According to DFT (r2SCAN), the (0 1 0) Nb4W3 surface (space group No. 8) (film 4.8 angstroms in thickness) has a N(E) within ~0.2 eV of EF of 0.936 states/eV per atom.

At the DFT (r2SCAN) level, RbO3 (space group No. 14) shows a min. optical phonon freq. of 44 cm-1.

According to DFT (r2SCAN), MgMoF6 (space group No. 163) (biaxially strained by -1.6% in the (0001) plane) has a computed bandgap of 0.5 eV.

At the r2SCAN shifted to the HSE06 gap level, Ca2MgO3 (space group No. 71) shows a static index of refraction (electronic only) of 1.81, an ε_inf of 3.28, an index of refraction at 589 nm of 1.84, a static electronic birefringence of 0.004, a birefringence Δn at 589 nm of 0.004 and an Abbe's number of 44.

According to DFT (r2SCAN), the (11-20) BaScIrO6 surface (space group No. 149) (film 10.6 angstroms in thickness) has a surface ionization energy of 5.7 eV.

At the DFT (r2SCAN) level, W4CrFePtCu (space group No. 2) shows a magnetic moment of 0.3 μ_B/atom.

At the MACE-MPA-0 (machine-learned potential) level, Fe5In (space group No. 65) shows an incompressibility of 151 GPa.

According to r2SCAN+rVV10, Ge2SiAs3 (space group No. 12) has an E_hull of 2 meV/atom, a cohesive energy of the solid of 3.76 eV atom⁻¹ and a density ρ of 4.71 g/cm3.

At the DFT (r2SCAN) level, TaNbMnRu (space group No. 99) shows an avg. Bader vol. (Ta) of 13.9 Å3, an avg. Bader vol. (Nb) of 13.9 Å3, an avg. Bader vol. (Mn) of 13.7 Å3 and an avg. Bader vol. (Ru) of 18.3 Å3.

According to OFR2, HfCu4Au (space group No. 216) has a N(E) within ~0.2 eV of EF of 0.517 states/eV per atom.

According to DFT (r2SCAN), ordered NiIn0.5Ga0.5 (space group No. 194) has an Im ε_inter at ħω = 3 eV of 8.9 and an Im ε_inter at ħω = 5 eV of 10.

At the DFT (r2SCAN) level, La3Rh8Sn (space group R3m) shows a width of the hyperbolic region of 0.00 eV and an average interband ε₂ between 800 and 2500 nm of 55.

At the DFT (r2SCAN) level, Ba4SrAg (space group No. 15) shows a Ba 5p electron count per atom (filled states) of 6.0, an occupied Ba 5p band centre relative to EF of -14.72 eV, an Ag 4d electron count per atom (filled states) of 9.9 and an occupied Ag 4d band centre relative to EF of -4.95 eV.

According to DFT (r2SCAN), Ta3Nb4Sn (space group P4/mmm) has an Im ε_inter at ħω = 3 eV of 17 and an Im ε_inter at ħω = 5 eV of 15.

According to DFT (r2SCAN), Zn2SnGeN4 (space group No. 31) (calculated at 300 K) has a median free path ℓ of the phonons that carry heat of 380 nm, a median speed of heat-carrying phonons of 3.3 km/s and a median lifetime of the phonons responsible for heat conduction of 100 ps.

At the DFT (r2SCAN) level, Zr5FeRu4 (space group P4/mmm) shows a distance between the nearest zirconium and iron atoms of 2.78 Å and a distance between the nearest zirconium and ruthenium atoms of 2.81 Å.